DFT results

| formula | symmetry | experiment | functional | result |
|---|---|---|---|---|
| B20 ruthenium monosilicide | - | - | Boltzmann equation in r2SCAN | share of the lattice thermal conductivity that is tunnelling between modes at 300 K by the Boltzmann equation in r2SCAN 1.05 %; ratio of the best direction's lattice thermal conductivity to the worst's at 300 K by the Boltzmann equation in r2SCAN 1.00; lattice thermal conductivity in its worst direction at 300 K by the Boltzmann equation in r2SCAN 16.02 W/(m K); mean width of the phonons, as a share of their frequency, in r2SCAN at 300 K 0.7 %; mean lattice thermal conductivity in r2SCAN at 300 K 16.02 W/(m K) |
| AuSbTe | P212121 | - | Boltzmann equation in r2SCAN+rVV10 | share of the lattice thermal conductivity that is tunnelling between modes at 300 K by the Boltzmann equation in r2SCAN 4.42 %; ratio of the best direction's lattice thermal conductivity to the worst's at 300 K by the Boltzmann equation in r2SCAN 6.51; lattice thermal conductivity in its worst direction at 300 K by the Boltzmann equation in r2SCAN 0.36 W/(m K); mean width of the phonons, as a share of their frequency, at 300 K by the Boltzmann equation in r2SCAN 2.13 %; mean lattice thermal conductivity at 300 K by the Boltzmann equation in r2SCAN 1.53 W/(m K) |
| Hf3SiO8 | P-43m | - | Boltzmann equation in r2SCAN | share of the lattice thermal conductivity that is tunnelling between modes at 300 K by the Boltzmann equation in r2SCAN 6.22 %; ratio of the best direction's lattice thermal conductivity to the worst's at 300 K by the Boltzmann equation in r2SCAN 1.00; lattice thermal conductivity in its worst direction at 300 K by the Boltzmann equation in r2SCAN 6.52 W/(m K); mean width of the phonons, as a share of their frequency, at 300 K by the Boltzmann equation in r2SCAN 1.93 %; mean lattice thermal conductivity at 300 K by the Boltzmann equation in r2SCAN 6.52 W/(m K); mean lattice thermal conductivity in r2SCAN at 300 K in grains of 20 nm 3.29 W/(m K) |
| Ba3Ca2Si2N6 | C2/c | - | Boltzmann equation in r2SCAN | share of the lattice thermal conductivity that is tunnelling between modes at 300 K by the Boltzmann equation in r2SCAN 11.00 %; ratio of the lattice thermal conductivity in r2SCAN at 300 K in the best direction to that in the worst 1.2; lattice thermal conductivity in r2SCAN at 300 K in the worst direction 2.41 W/(m K); mean width of the phonons, as a share of their frequency, in r2SCAN at 300 K 1.7 %; mean lattice thermal conductivity at 300 K by the Boltzmann equation in r2SCAN 2.59 W/(m K) |
| Sr2ZnSi2O7 | P-421m | - | Boltzmann equation in r2SCAN | share of the lattice thermal conductivity that is tunnelling between modes at 300 K by the Boltzmann equation in r2SCAN 15.99 %; ratio of the best direction's lattice thermal conductivity to the worst's at 300 K by the Boltzmann equation in r2SCAN 1.22; lattice thermal conductivity in its worst direction at 300 K by the Boltzmann equation in r2SCAN 2.03 W/(m K); mean width of the phonons, as a share of their frequency, in r2SCAN at 300 K 3.3 %; mean lattice thermal conductivity at 300 K by the Boltzmann equation in r2SCAN 2.34 W/(m K) |
| chalcopyrite cadmium germanium phosphide | - | thermal conductivity 0.11 W/(cm K) (polycrystal, 298.2 K, n-type, stoichiometric) | Boltzmann equation in r2SCAN+rVV10 | share of the lattice thermal conductivity that is tunnelling between modes at 300 K by the Boltzmann equation in r2SCAN 0.98 %; ratio of the best direction's lattice thermal conductivity to the worst's at 300 K by the Boltzmann equation in r2SCAN 1.04; lattice thermal conductivity in its worst direction at 300 K by the Boltzmann equation in r2SCAN 13.67 W/(m K); mean width of the phonons, as a share of their frequency, at 300 K by the Boltzmann equation in r2SCAN 0.68 %; mean lattice thermal conductivity at 300 K by the Boltzmann equation in r2SCAN 14.05 W/(m K) |
| LiInSi2O6 | C2/c | - | Boltzmann equation in r2SCAN | share of the lattice thermal conductivity that is tunnelling between modes at 300 K by the Boltzmann equation in r2SCAN 5.99 %; ratio of the best direction's lattice thermal conductivity to the worst's at 300 K by the Boltzmann equation in r2SCAN 1.98; lattice thermal conductivity in r2SCAN at 300 K in the worst direction 5.60 W/(m K); mean width of the phonons, as a share of their frequency, at 300 K by the Boltzmann equation in r2SCAN 1.90 %; mean lattice thermal conductivity at 300 K by the Boltzmann equation in r2SCAN 7.74 W/(m K) |
| MgBe4Se5 | Cmc21 | - | Boltzmann equation in r2SCAN+rVV10 | share of the lattice thermal conductivity that is tunnelling between modes at 300 K by the Boltzmann equation in r2SCAN 1.24 %; ratio of the best direction's lattice thermal conductivity to the worst's at 300 K by the Boltzmann equation in r2SCAN 1.54; lattice thermal conductivity in r2SCAN with dispersion forces at 300 K in the worst direction 16.4 W/(m K); mean width of the phonons, as a share of their frequency, at 300 K by the Boltzmann equation in r2SCAN 0.43 %; mean lattice thermal conductivity at 300 K by the Boltzmann equation in r2SCAN 21.32 W/(m K) |
| In3AsS3 | Cm | - | Boltzmann equation in r2SCAN+rVV10 | share of the lattice thermal conductivity that is tunnelling between modes at 300 K by the Boltzmann equation in r2SCAN 3.09 %; ratio of the best direction's lattice thermal conductivity to the worst's at 300 K by the Boltzmann equation in r2SCAN 2.92; lattice thermal conductivity in its worst direction at 300 K by the Boltzmann equation in r2SCAN 1.27 W/(m K); mean width of the phonons, as a share of their frequency, at 300 K by the Boltzmann equation in r2SCAN 2.55 %; mean lattice thermal conductivity at 300 K by the Boltzmann equation in r2SCAN 2.48 W/(m K) |
| Cu2HgSnSeS3 | Cm | - | Boltzmann equation in r2SCAN | share of the lattice thermal conductivity that is tunnelling between modes at 300 K by the Boltzmann equation in r2SCAN 5.72 %; mean width of the phonons, as a share of their frequency, at 300 K by the Boltzmann equation in r2SCAN 3.74 % |
| ScInTe2 | R-3m | - | Boltzmann equation in r2SCAN+rVV10 | share of the lattice thermal conductivity that is tunnelling between modes at 300 K by the Boltzmann equation in r2SCAN 6.26 %; mean width of the phonons, as a share of their frequency, at 300 K by the Boltzmann equation in r2SCAN 3.60 % |
| Sm3GaO6 | Cmc21 | - | Boltzmann equation in r2SCAN | share of the lattice thermal conductivity that is tunnelling between modes at 300 K by the Boltzmann equation in r2SCAN 6.80 %; ratio of the lattice thermal conductivity in r2SCAN at 300 K in the best direction to that in the worst 1.49; lattice thermal conductivity in r2SCAN at 300 K in the worst direction 4.19 W/(m K); mean width of the phonons, as a share of their frequency, in r2SCAN at 300 K 2.0 %; mean lattice thermal conductivity at 300 K by the Boltzmann equation in r2SCAN 5.12 W/(m K) |